Simulation summary

We ran r²SCAN on the (0001) surface of CaNi (space group R-3m) and found that its γ_surf is 0.37 J m⁻².

We ran HSEsol on the (111) surface of Ra2Sn (space group Fm-3m) (4.9 Å thick film) (remark: doubtful: it includes the strain energy of another functional's geometry) and found that its γ_surf is 0.31 J m⁻².

We ran r²SCAN on the (103) surface of Fe5B3 (space group I4/mcm) and found that its γ_surf is 2.73 J m⁻².

We ran r²SCAN on the (110) surface of ZrAu2 (space group I4/mmm) (12.5 Å thick film) and found that its γ_surf is 1.17 J m⁻².

When the (100) surface of Y4MgFe (space group F-43m) is calculated with r²SCAN, the γ_surf is 1.05 J m⁻².

When the (010) surface of HgGaSbTe (space group Pmn21) is calculated with r²SCAN+rVV10, the γ_surf is 0.26 J m⁻².

When the (101) surface of MgSc3Au2 (space group P4/mmm) (13.0 Å film) is calculated with r²SCAN+SOC, the γ_surf is 1.39 J m⁻².

When the (101) surface of AgZn2InS4 (space group I-42m) is calculated with r²SCAN+rVV10, the γ_surf is 0.66 J m⁻².

When the (201) surface of Ca3PtZn2 (space group Pnma) is calculated with r²SCAN, the γ_surf is 0.64 J m⁻².

When the (110) surface of MgTaRh2 (space group P4/mmm) (8.6 Å thick film) is calculated with PBEsol, the γ_surf is 2.01 J m⁻².

When the (101) surface of TiV3 (space group P4/nmm) (8.7 Å thick film) is calculated with BEEF-vdW (remark: doubtful: it includes the strain energy of another functional's geometry), the γ_surf is 2.41 J m⁻².

We ran r²SCAN+rVV10 on the (230) surface of Be2GeSiN4 (space group Pc) (remark: may be polar) and found that its γ_surf is 2.68 J m⁻².